Simulation summary

rhombohedral MgHgSeTe (R3m) / GGA-PBEsol / conventional cell volume (hexagonal axes, 12 atoms) 365.7 Å³ / volume per atom 30.47 Å³